Simulation summary

Q: What does HSE06 give for a hafnium–silicon defect pair (Hf_Si–Si_N) in beta-silicon nitride (remark: Hf_Si–Si_N(+4) may not be converged; shallow levels aren't counted)?
A: The most positive stable charge state is 4 e.

Task: estimate the GLLB-SC result for C₈H₇NO₂ [P2₁, no. 4].
Answer: calculated VBM–CBM gap 3.90 eV